First-principles data

- R-Nb<sub>2</sub>O<sub>5</sub> [C2/m], -1.2% [001] uniaxial strain: LDA mean electron effective mass 0.47 electron masses [measured: unstrained Nb2O5 (phase not stated): electron mass = 3 m_e (density-of-states)]
- lutetium zinc oxide (Lu<sub>2</sub>ZnO<sub>4</sub>) [C2/m], (0 0 1) slab, top layer O, then Lu, from the bulk band edges: HSE06 surface ionization energy 7.14 eV
- francium gold plutonium selenide (FrAuPuSe<sub>3</sub>) [Cmcm]: r2SCAN+rVV10 sizes of spin moments (with spin-orbit coupling, Pu) 4.09 μB
- WRe2N [P3m1]: r2SCAN shear modulus 206 GPa, Young's modulus 526 GPa
- sodium vanadium oxide (NaVO<sub>2</sub>) [R-3m]: r2SCAN shear modulus 85 GPa, Young's modulus 208 GPa
- chromium vanadium sulfide (CrV<sub>2</sub>S<sub>6</sub>) [P2/c]: r2SCAN+rVV10 (remark: may be too low, without LO-TO splitting) highest phonon frequency 450 cm-1
- Pb2Bi2Te4S [P-3m1]: r2SCAN+rVV10 energy above hull 10 meV/atom, cohesive energy 3.11 eV/atom, density 7.73 g/cm³, formation energy with spin-orbit coupling -0.308 eV/atom
- lithium magnesium bromide (Li<sub>2</sub>MgBr<sub>4</sub>) [Cmmm], +0.8% [010] uniaxial strain: r2SCAN calculated smallest direct gap 5.440 eV
- barium cobalt aluminum silicide (BaCoAl<sub>4</sub>Si<sub>2</sub>) [P4/mmm]: r2SCAN mean Bader charge (Ba) 1.10 e, mean Bader charge (Co) -3.59 e, mean Bader charge (Al) 1.53 e, mean Bader charge (Si) -1.82 e
- Sc-Ir-Co-Ga compound ScIrCoGa [F-43m]: r2SCAN density of states within about 0.2 eV of the Fermi level 0.224 states/eV per atom, mean Fermi velocity 3.089 10⁵ m/s
- chromium fluoride (CrF<sub>3</sub>) [R-3]: HSE06 calculated least direct gap 5.43 eV
- Ir-Pd-Sn compound IrPdSn<sub>2</sub> [Pmc2<sub>1</sub>]: r2SCAN mean Bader basin volume (Ir) 21.6 Å³, mean Bader basin volume (Pd) 19.4 Å³, mean Bader basin volume (Sn) 18.3 Å³
- Ga<sub>4</sub>Al<sub>2</sub>As<sub>3</sub>Bi<sub>3</sub> [P3m1]: PET-OMAD-S (machine-learned potential) elastic constant C44 21.78 GPa, Poisson's ratio (Hill average) 0.298, longitudinal speed of sound in a polycrystal 3.637 km/s, transverse speed of sound in a polycrystal 1.951 km/s, elastic Debye temperature 216.1 K
- titanium telluride (Ti<sub>5</sub>Te<sub>4</sub>) [I4/m], neutral titanium vacancy, 8h site at (0.32, 0.39, 0), Ti-rich conditions: r2SCAN unrelaxed formation energy 1.01 eV
- barium chromium nitride (BaCrN<sub>2</sub>) [Cmce]: r2SCAN net magnetic moment 0.00 μB per atom
- GeI<sub>2</sub> [P6<sub>3</sub>mc]: r2SCAN+rVV10 rms displacement along one axis at 298 K (Ge) 0.162 Å, rms displacement along one axis at 298 K (I) 0.129 Å
- orthoferrite SmFeO<sub>3</sub>: r2SCAN Neel temperature without 4f moments 626 K, mean field temperature without 4f moments 851 K, Curie Weiss temperature without 4f moments -790 K, magnon bandwidth 98 meV, fastest magnon speed 34 km/s
- TaZn3 [Pm-3m]: r2SCAN (remark: metallic, and in good metals electrons carry most of the heat) electronic thermal conductivity by Wiedemann Franz at 300 K 65 W/(m K), bulk over shear modulus 1.75, longitudinal sound speed 4.91 km/s, transverse sound speed 2.80 km/s, mean sound speed 3.11 km/s, Debye temperature 378 K, minimum lattice thermal conductivity 0.98 W/(m K)
- barium yttrium iron oxide (Ba<sub>3</sub>YFe<sub>2</sub>O<sub>9</sub>) [P-3m1]: r2SCAN+U net magnetic moment 0.47 μB per atom
- niobium copper boride (NbCuB) [P-62m]: WC (remark: doubtful: it includes the strain energy of another functional's geometry) formation energy -0.27 eV per atom
- LaYCuSi3 [Fmmm]: r2SCAN states at the Fermi level 0.29 per eV per atom
- BiInTe [R-3m]: r2SCAN+rVV10 net magnetic moment 0.00 μB per atom
- Hf-Nb-Ga compound HfNbGa<sub>2</sub> [Amm2]: r2SCAN states at the Fermi level per eV per atom of its element (Hf 5d) 0.71, states at the Fermi level per eV per atom of its element (Nb 4d) 0.97, states at the Fermi level per eV per atom of its element (Ga 4s) 0.008, states at the Fermi level per eV per atom of its element (Ga 4p) 0.10
- dysprosium chromium boride (DyCrB<sub>4</sub>) [Pbam]: r2SCAN volume 9.8 Å³ per atom
- mercury cadmium zinc telluride (Hg<sub>2</sub>Cd<sub>2</sub>ZnTe<sub>5</sub>) [I-4m2]: Boltzmann equation in r2SCAN+rVV10 share of the lattice thermal conductivity that is tunnelling between modes at 300 K by the Boltzmann equation in r2SCAN 12.78 %, ratio of the best direction's lattice thermal conductivity to the worst's at 300 K by the Boltzmann equation in r2SCAN 1.66, lattice thermal conductivity in its worst direction at 300 K by the Boltzmann equation in r2SCAN 0.52 W/(m K), mean width of the phonons, as a share of their frequency, at 300 K by the Boltzmann equation in r2SCAN 5.60 %, mean lattice thermal conductivity at 300 K by the Boltzmann equation in r2SCAN 0.75 W/(m K)
- Sr<sub>2</sub>Ru<sub>2</sub>Ge<sub>2</sub>N [C2/m], (2 0 -1) slab, top layer Ge, then Ru: r2SCAN outer atoms move out from slab middle (Ge) 0.19 Å
- C9H7AgN2 [P2_1, no. 4]: r2SCAN+rVV10 electron mass (at 2° from a) 1.5 m_e, electron mass (along b) 3.2 m_e, electron mass (at 2° from the normal to the ab plane) 6.7 m_e
- Gd<sub>2</sub>H<sub>4</sub>S [R-3m]: r2SCAN bulk modulus 88 GPa
- lanthanum hafnium germanide (LaHfGe) [I4/mmm]: r2SCAN mean interband ε2 from 800 to 2500 nm 19
- iron indium titanium oxide (FeIn<sub>3</sub>Ti<sub>2</sub>O<sub>10</sub>) [P2<sub>1</sub>], (1 0 0) slab, top layer O, then O and 2 O: r2SCAN+U filled surface states above valence top 0.26 eV, empty surface states below conduction bottom 0.10 eV, tensile surface stress averaged over directions 2.6 N/m
- molybdenum aluminum gallium antimonide (Mo<sub>3</sub>AlGa<sub>2</sub>Sb<sub>3</sub>) [Fmm2], under biaxial strain of -2.4% in the (100) plane: r2SCAN volume 16.5 Å³ per atom
- Na<sub>3</sub>MnSiO<sub>4</sub>(CO<sub>3</sub>) [P2<sub>1</sub>/m]: r2SCAN+U formation energy -2.27 eV per atom